formula & symmetry & functional & cohesive energy by AFQMC [eV per atom] & share of the cohesive energy that comes from correlation [%] \\
\hline
hexagonal Na$_2$O$_2$ & P-62m & AFQMC on cohesion (with the RPA's size correction) & 3.16 & 53 \\
MgTeO4 & P21/c & AFQMC on cohesion (with the RPA's size correction) & 4.269 & 51 \\
Cs3HSe2O8 & C2/m & AFQMC on cohesion (with the RPA's size correction) & 3.70 & 53 \\